Simulation summary

Q: What does HSE06 + SOC give for molybdenum dinitride (space group P-6m2, #187)?
A: The 600 K thermoelectric power (TEP) without doping is 167 uV/K and the 900 K thermoelectric power (TEP) without doping is 115 uV/K.